| compound | space group | method | remark | result |
|---|---|---|---|---|
| La2Al7 | P-3m1 | r²SCAN | - | density 4.06 g/cm³; energy above competing phases 33 meV/atom; cohesive energy 4.06 eV/atom; states at Fermi level 0.34 per eV per atom |
| K2Pd2Se | I4/mmm, tetragonal | r²SCAN | - | density 4.74 g/cm³; energy above competing phases 301 meV/atom; cohesive energy 2.96 eV/atom |
| Pd4Au3Pb | P4/mmm | r²SCAN | - | density 15.03 g/cm³; energy above competing phases 24 meV/atom; cohesive energy 3.85 eV/atom; states at Fermi level 0.42 per eV per atom |
| Mg2Pd7Hg3 | I4/mmm, tetragonal | r²SCAN | - | density 11.78 g/cm³; energy above competing phases 3 meV/atom; cohesive energy 3.21 eV/atom; states at Fermi level 0.27 per eV per atom |
| amorphous In57Zn29Al14 oxide | - | r²SCAN+rVV10 | a learned potential made the glass | density 6.16 g/cm³ |
| amorphous hafnium tantalum lanthanum oxide (Hf0.65Ta0.23La0.12O2.055) | - | r²SCAN+rVV10 | a learned potential made the glass | density 8.549 g/cm³; Young's modulus 135.606 GPa; mean coordination of the cations 6.415; mean bond length 2.137 Å; formation energy -3.578 eV/atom |
| Ba2CuAsBi | Cmc21, orthorhombic | r²SCAN | - | density 6.200 g/cm³; mean distance to the nearest neighbour 2.816 Å; lattice constant a 4.233 Å; lattice constant b 18.73 Å; lattice constant c 8.406 Å; mean distance from the Cu site to its 2 nearest neighbours 2.385 Å |
| LaAl6 | P4/nbm | r²SCAN | - | density 3.47 g/cm³ |
| CoIrF6 | P-3, trigonal | PBEsol | - | density 6.458 g/cm³; mean distance to the nearest neighbour 1.928 Å; lattice constant a 4.914 Å; lattice constant c 13.47 Å |
| Tb2PbTe | R-3m, rhombohedral | r²SCAN | - | density 8.83 g/cm³; energy above competing phases 16 meV/atom; states at Fermi level 0.16 per eV per atom |
| ZrPd | Cmcm | optB86b-vdW | - | density 8.71 g/cm³; energy above competing phases -6 meV/atom; states at Fermi level 0.68 per eV per atom |
| Y7B3 | P3 | r²SCAN | - | density 4.48 g/cm³; energy above competing phases 46 meV/atom; cohesive energy 4.98 eV/atom; states at Fermi level 0.67 per eV per atom |